Computed values

InAl$_{2}$N$_{3}$ (Cmc2$_{1}$)
functional: PBEsol
cell volume V (24 atoms): 286.3 Å³

MgLaSn (P6$_{3}$/mmc)
functional: PBEsol
cell volume V: 160.2 Å³
number of formula units Z: 2

MgGa5 (P-62m)
functional: AM05
cell volume V (6 atoms): 107.9 Å³

GeSi$_{6}$ (R3m)
functional: MACE-MPA-0 (machine-learned potential)
cell volume V (hexagonal axes): 873.6 Å³
number of formula units Z: 6

SbInSe$_{2}$Te (R3m)
functional: SevenNet-l3i5+D3(BJ) (machine-learned potential)
cell volume V (hexagonal axes): 400.3 Å³
number of atoms in the cell: 15

NiSi15(CN2)8N16 (P1)
functional: r2SCAN
cell volume V (56 atoms): 729.1 Å³

NbC (P6$_{3}$/mmc)
functional: r2SCAN
cell volume V: 89.68 Å³
number of formula units Z: 4

Cu$_{2}$ScGaS$_{4}$ (I$\bar{4}$)
functional: PBEsol
cell volume V: 308.1 Å³
number of atoms in the cell: 16